Simulation summary

compound & space group & method & result \\
\hline
zinc vanadium telluride ZnV₂Te₄ & I4₁/amd & r²SCAN+rVV10 & site moments (V) 2.11 μB; site moments (Te) -0.12 μB \\
Zr₃VCo₈ intermetallic & R3m & r²SCAN & site moments (V) 1.76 μB \\